DFT results

## tetragonal TiNbSr2O6 (space group P4/mmm, no. 123)
DFT (PBE) results
cell volume V (10 atoms): 129.7 Å³
volume per atom: 12.97 Å³

## tetragonal SnIn2MgN4 (space group I-42m, no. 121)
DFT (PBEsol) results
cell volume V: 235.5 Å³
number of atoms in the cell: 16

## hexagonal Mo3WTe2S6 (space group P-6m2, no. 187)
r2SCAN+rVV10 results
cell volume V: 236.9 Å³
number of formula units Z: 1

## YTi2N3 (space group I4/mmm)
HSE06 hybrid DFT results
cell volume V: 133.2 Å³
number of atoms in the cell: 12

## trigonal HgCdSTe (space group P3m1, no. 156)
PET-MAD-S 1.6 (machine-learned potential) results
cell volume V: 121.2 Å³
number of formula units Z: 1

## monoclinic FeNi2Na3O6 (space group C2/m, no. 12)
r2SCAN+U results
cell volume V: 242.4 Å³
number of formula units Z: 2

## monoclinic In4PAs2Sb (space group Cm, no. 8)
revPBE+D3(BJ) results
cell volume V (16 atoms): 463.2 Å³

## orthorhombic PbRhLi (space group Pnma, no. 62)
r2SCAN meta-GGA results
cell volume V: 208.2 Å³
number of atoms in the cell: 12

## rhombohedral YKSe2 (space group R-3m, no. 166)
MACE-MPA-0 (machine-learned potential) results
cell volume V (hexagonal axes, Z = 3): 357.9 Å³
volume per atom: 29.82 Å³

## rhombohedral Hg3S2Se (space group R3m, no. 160)
r2SCAN meta-GGA results
cell volume V (hexagonal axes, 36 atoms): 978.7 Å³

## orthorhombic Mg5S3TeSe (space group Imm2, no. 44)
HSE06 hybrid DFT results
cell volume V: 396.1 Å³
number of atoms in the cell: 20

## orthorhombic GaInPSb (space group Pmm2, no. 25)
HSE06 hybrid DFT results
cell volume V (8 atoms): 216.9 Å³
volume per atom: 27.11 Å³